Calculations on the lithium cadmium antimonide Li2CdSb [Fm-3m, No. 225] with DFT (r2SCAN) yield a bulk elastic modulus of 39 GPa.
Calculations on the cesium plutonium iodide Cs2PuI6 [Fm-3m, No. 225] with r²SCAN+rVV10 yield an energy above the ground-state hull of 7 meV atom⁻¹, a cohesive energy (E_coh) of 3.02 eV atom⁻¹, a calculated density of 5.18 g cm⁻³ and a formation energy with SOC of -1.487 eV atom⁻¹.
Calculations on cubic YP (100) on a cubic SiC2N4 (100) substrate with r²SCAN+rVV10 with HSE06 band edges (remark: this method failed a lab check: a barrier's change between two metals on one substrate) yield an n-SBH of 3.24 eV and a p-SBH of 2.32 eV.
Calculations on Cu2MgSiSe2Te2 [C2, No. 5] with hybrid DFT (HSE06) yield a V/N of 25.0 Å^3/atom.
Calculations on a (1 0 1)-oriented surface of ruthenium silicide Ru3Si [P4/mmm, No. 123] with DFT (r2SCAN) yield an E_surf of 2.56 J/m2.
With r²SCAN+rVV10, we obtain for the (213) surface of ZrRhCu2 [I4/mmm] a work function φ of 3.99 eV.
With hybrid DFT (HSE06), we obtain for the Fe-Rh-Ir compound FeRhIr [P3m1, No. 156] a calculated VBM–CBM gap of 0.00 eV.
Calculations on the Mg-Pd-Au compound MgPd3Au2 [Cmmm, No. 65] with DFT (r2SCAN) yield a shear modulus of 45.9 GPa, a tensile modulus of 125 GPa, a transverse contraction ratio of 0.36, a calculated density of 12.8 g cm⁻³, a bulk modulus (K) of 148 GPa and a universal anisotropy factor AU of 2.0.